Computed values

According to r²SCAN+rVV10 shifted to the HSE06 gap, Rb2CdSbH in No. 11 has a refractive index at 589 nm in a direction 29° from the a axis of 2.62, a refractive index n for 589 nm light polarised at 11° to the c axis of 2.78 and a refractive index along the b axis at 589 nm of 3.88.
At the r²SCAN level, B substituting for C (site 4 of 5) in NbWSi3C5 in P3m1 (1 in 20) shows a DOS within ~0.4 eV of EF of 0.273 states/eV per atom.
According to r²SCAN, DyNi2Si2 in No. 139 has a shear modulus μ of 78 GPa and a Young's modulus (Y) of 200 GPa.
According to r²SCAN, TiCuGeSi in No. 129 has a ρab (phonon-limited, 300 K) of 22.51 μΩ cm, a phonon-induced electrical resistivity in the c direction at 300 K of 34.99 μΩ cm, an electron-phonon mass enhancement parameter λ of 0.496 and an electron mean free path (EMFP) at 300 K of 5.726 nm.
At the r²SCAN+U+rVV10 level, KNaMnI4 in P21/m shows a volume of 38.6 Å³/atom.
At the r²SCAN+rVV10 level, Ge2OBr2 in No. 12 shows an E_hull of 112 meV/atom, an E_coh of 3.58 eV per atom and a crystallographic density Dx of 3.88 g cm⁻³.
According to r²SCAN+rVV10, C16H13ClO2S in No. 2 has an absolute value of eQV_zz/h at the chlorine nucleus of 68.6 MHz and a frequency of the uppermost Cl NQR line of 34.3 MHz.
At the r²SCAN+rVV10 level, cubic SrZrO3(110) with a ScGe(010) overlayer shows a shortest nearest-neighbour distance across the interface of 1.99 Å and an interface dipole of 0.05 eV.
According to r²SCAN, ZrTiO4 in Pc (remark: doubtful: two programs disagree under PBEsol) has a formation energy per atom of -3.52 eV per atom. Experiment gives ZrTiO4 (Pbcn) a formation enthalpy of -2024.1 kJ/mol (298 K).
According to HSE06 + SOC, positive charge carriers (holes) in Ag2HgGeTe4 in No. 82 has a 300 K Seebeck coefficient when doped to 1e+18 carriers per cubic centimeter of 432 μV K⁻¹, a 300 K Seebeck coefficient when doped to 1e+19 carriers per cubic centimeter of 241 μV K⁻¹, a 300 K Seebeck coefficient when doped to 1e+20 carriers per cubic centimeter of 94 μV K⁻¹ and a 300 K Seebeck coefficient when doped to 1e+21 carriers per cubic centimeter of 29 μV K⁻¹.
At the HSE12 level, a film, in (010) orientation, of MgSiPAs (~8 Å slab cut parallel to {110} of the tetragonal parent structure, with Bi occupying the outermost As sites) shows a CBM depth below vacuum of 3.81 eV.
At the r²SCAN level, BaPtZnGe2 in No. 119 shows a real part of the relative permittivity at 633 nm of 4.8 and an Im(ε) at 633 nm of 22.
According to r²SCAN with HSE06's shift, amorphous Ge26Si5Se69 (remark: a learned potential made the glass) has a refractive index at a wavelength of 1550 nm of 2.392.
According to HSE06, SrSc2Si3O10 in No. 11 has a calculated E_gap of 6.79 eV.
According to r²SCAN, EuAu2 in No. 74 has a μ_Eu of 6.83 Bohr magnetons.
At the r²SCAN+rVV10 level, the (121) surface of Li4Ba2SrBi4 in Immm shows a WF of 3.69 eV.
At the r²SCAN level, SrMg2Ga2 in No. 139 shows an unscreened plasma frequency of 5.13 eV, an RMS Fermi velocity of 7.66 ×10⁵ m/s, an electrical resistivity times electron MFP of 14.8 ×10⁻¹⁶ Ω m², a minimum unscreened plasma frequency of 4.54 eV, a largest intraband plasma frequency of 6.14 eV and a resistivity–mean free path product along the best axis of 10.8 ×10⁻¹⁶ Ω m².
According to HSE06, MgY5Mn3Ni3 in No. 44 (in the MgSc5Mn3Ni3 lattice) has a DOS within ~0.4 eV of EF of 0.339 states/eV per atom, a spin polarisation near the Fermi level of 42.66 % and a maximum atom-resolved spin moment of 4.336 Bohr magnetons.
At the r²SCAN+rVV10 level, Be2TeSe in No. 122 shows a formation energy per atom of -0.68 eV per atom.
At the r²SCAN+rVV10 level, hexagonal MoS2(0001) with an InTe(111) overlayer shows a shortest nearest-neighbour distance across the interface of 3.27 Å and an interface dipole of -0.58 eV.
According to r²SCAN, Ba3Al2Ge4 in No. 12 has a number of 5p electrons per barium atom in filled states of 5.9, a mean energy of the filled barium 5p states measured from the Fermi level of -13.99 eV, a number of 3p electrons per aluminum atom in filled states of 2.1, a mean energy of the filled aluminum 3p states measured from the Fermi level of -4.12 eV, a number of 4s electrons per germanium atom in filled states of 1.5 and a mean energy of the filled germanium 4s states measured from the Fermi level of -8.36 eV.
At the r²SCAN level, Hf2Ta4C3P3 in No. 15 shows a shear modulus μ of 156 GPa, a Young's modulus (Y) of 383 GPa, a Poisson's ratio of 0.23, a crystallographic density Dx of 12 g cm⁻³, a K of 231 GPa and an A^U of 0.28.
At the r²SCAN level, BaLaPd2Ga2 in No. 164 shows a K0 of 61 GPa.
At the r²SCAN+U+rVV10 level, LiTl2TiBr6 in C2/m shows a ΔE to next VB (same spin) of 0.85 eV.